* SrNi2TeO6 (space group R3): r2SCAN+U √⟨u²⟩ per Cartesian component for Sr at 0 K 0.040 angstrom, √⟨u²⟩ per Cartesian component for Ni at 0 K 0.040 angstrom, √⟨u²⟩ per Cartesian component for Te at 0 K 0.028 angstrom, √⟨u²⟩ per Cartesian component for O at 0 K 0.055 angstrom
* Y3BiS6 (space group R-3): r2SCAN+rVV10 √⟨u²⟩ per Cartesian component for Y at 0 K 0.041 angstrom, √⟨u²⟩ per Cartesian component for Bi at 0 K 0.035 angstrom, √⟨u²⟩ per Cartesian component for S at 0 K 0.054 angstrom
* RhSn2 (space group I4/mcm): DFT-r2SCAN √⟨u²⟩ per Cartesian component for Rh at 0 K 0.040 angstrom, √⟨u²⟩ per Cartesian component for Sn at 0 K 0.037 angstrom
* Ti2Ni-type Mg2Pd: DFT-r2SCAN √⟨u²⟩ per Cartesian component for Mg at 0 K 0.060 angstrom, √⟨u²⟩ per Cartesian component for Pd at 0 K 0.042 angstrom
* BaBiSbO6 (space group P-31c): DFT-r2SCAN √⟨u²⟩ per Cartesian component for Ba at 0 K 0.040 angstrom, √⟨u²⟩ per Cartesian component for Bi at 0 K 0.029 angstrom, √⟨u²⟩ per Cartesian component for Sb at 0 K 0.032 angstrom, √⟨u²⟩ per Cartesian component for O at 0 K 0.059 angstrom
* PbFeO(BO3) (space group Pnma): r2SCAN+U √⟨u²⟩ per Cartesian component for Pb at 0 K 0.034 angstrom, √⟨u²⟩ per Cartesian component for Fe at 0 K 0.041 angstrom, √⟨u²⟩ per Cartesian component for B at 0 K 0.053 angstrom, √⟨u²⟩ per Cartesian component for O at 0 K 0.058 angstrom
* CuNiFeF6 (space group P4_2nm): r2SCAN+U √⟨u²⟩ per Cartesian component for Cu at 0 K 0.042 angstrom, √⟨u²⟩ per Cartesian component for Ni at 0 K 0.041 angstrom, √⟨u²⟩ per Cartesian component for Fe at 0 K 0.042 angstrom, √⟨u²⟩ per Cartesian component for F at 0 K 0.064 angstrom
* C16 Zr2Ni (space group I4/mcm): DFT-r2SCAN √⟨u²⟩ per Cartesian component for Zr at 0 K 0.040 angstrom, √⟨u²⟩ per Cartesian component for Ni at 0 K 0.045 angstrom
* MgCdSe2 (space group I-42d): r2SCAN+rVV10 √⟨u²⟩ per Cartesian component for Mg at 0 K 0.061 angstrom, √⟨u²⟩ per Cartesian component for Cd at 0 K 0.047 angstrom, √⟨u²⟩ per Cartesian component for Se at 0 K 0.046 angstrom
* yttrium orthoborate (space group P-1): DFT-r2SCAN √⟨u²⟩ per Cartesian component for Y at 0 K 0.035 angstrom, √⟨u²⟩ per Cartesian component for B at 0 K 0.052 angstrom, √⟨u²⟩ per Cartesian component for O at 0 K 0.057 angstrom
* Nb2BN (space group Cmcm): DFT-r2SCAN √⟨u²⟩ per Cartesian component for Nb at 0 K 0.030 angstrom, √⟨u²⟩ per Cartesian component for B at 0 K 0.053 angstrom, √⟨u²⟩ per Cartesian component for N at 0 K 0.051 angstrom
* CaMn(BO3)2 (space group R-3): r2SCAN+U √⟨u²⟩ per Cartesian component for Ca at 0 K 0.048 angstrom, √⟨u²⟩ per Cartesian component for Mn at 0 K 0.035 angstrom, √⟨u²⟩ per Cartesian component for B at 0 K 0.051 angstrom, √⟨u²⟩ per Cartesian component for O at 0 K 0.054 angstrom